Simulation summary

Task: estimate the GFN1-xTB (tight binding) result for In4P3Bi (Amm2).
Answer: cell volume 480.4 Å³ and number of atoms in the cell 16

Q: What does optPBE-vdW give for Al2CaTe4 (P4/nbm, no. 125)?
A: The cell volume (Z = 2) is 453.1 Å³.

Task: estimate the DFT-LDA result for Ge2Sb2Se3S2 (Cm, no. 8).
Answer: cell volume 423.3 Å³ and number of atoms in the cell 18

Q: What does r²SCAN give for CrSi23O48 (P1, no. 1)?
A: The cell volume is 1693 Å³ and the number of atoms in the cell is 72.

Q: What does PW91 give for Cd3SSeTe (P3m1, no. 156)?
A: The cell volume is 183.6 Å³, the number of formula units Z is 1 and the volume per atom is 30.59 Å³.

Task: estimate the PET-OMat-S (machine-learned potential) result for CaMg5Zn2 (Immm) (remark: doubtful: it relaxed to a cell whose proportions differ from the given one's by over 8%).
Answer: cell volume 367.8 Å³ and number of formula units Z 2

Task: estimate the r2SCAN+SOC result for InCuPt2 (I4/mmm, no. 139).
Answer: cell volume 123.1 Å³ and number of formula units Z 2

Task: estimate the r2SCAN+U result for Ta2Ni2Mg2O9 (P-3c1, no. 165).
Answer: cell volume (Z = 2) 320.7 Å³

Q: What does r²SCAN give for AgPbTeF (P4/nmm, no. 129)?
A: The cell volume (8 atoms) is 181.2 Å³.

Q: What does r²SCAN give for Zn6Cu (Fm-3m, no. 225)?
A: The cell volume is 411.4 Å³, the number of formula units Z is 4 and the volume per atom is 14.69 Å³.

Task: estimate the GGA-PBEsol result for NaRb5H6 (P-62m, no. 189).
Answer: cell volume (Z = 1) 281.3 Å³ and volume per atom 23.44 Å³

Task: estimate the GGA-PBE result for In5Sb3Bi2 (R3m, no. 160).
Answer: cell volume (hexagonal axes) 1139 Å³ and number of atoms in the cell 30

Task: estimate the r²SCAN result for GaAuNb (P6_3/mmc, no. 194).
Answer: cell volume 100.1 Å³ and number of formula units Z 2

Task: estimate the PET-OMat-S (machine-learned potential) result for Pt2GeSi (Pm).
Answer: cell volume 257.2 Å³ and number of atoms in the cell 16

Q: What does r²SCAN give for LaCN2Br (P21/m)?
A: The cell volume is 170.0 Å³ and the number of formula units Z is 2.

Task: estimate the GGA-PBEsol result for Ti3Sn (Cmcm).
Answer: cell volume 277.4 Å³ and number of atoms in the cell 16